Within r2SCAN+D3(BJ), H2HgNCl (Pmma, No. 51) is found to have a cell volume V of 150.0 Å³, a number of atoms in the cell of 10 and a volume per atom of 15.00 Å³.

Within GGA-PBE, NiAgCu2In2 (P-6m2, No. 187) is found to have a unit cell volume (Z = 1) of 98.32 Å³.

Within PET-OMat-S+D3(BJ) (machine-learned potential), Ga5AlAs6 (P31m) is found to have a unit cell volume of 275.0 Å³, a number of formula units Z of 1 and a volume per atom of 22.92 Å³.

KZn(HSO4)(SO4)·2H2O (P1) was studied in r²SCAN, where its cell volume (Z = 1) equals 205.4 Å³.

Within r2SCAN+rVV10, CsAgMoS4 (I-4, No. 82) is found to have a volume of the unit cell (Z = 2) of 382.8 Å³.

Sc2Pt3Al (R-3m, No. 166) was studied in r²SCAN, where its cell volume V (hexagonal axes) equals 304.2 Å³ and its number of atoms in the cell equals 18.

Within LDA, NbAuAl (P6_3/mmc, No. 194) is found to have a cell volume of 96.78 Å³ and a number of formula units Z of 2.

Within GGA-PBE, Rb2LiAsO4 (Cmc21) is found to have a unit cell volume (Z = 4) of 565.1 Å³.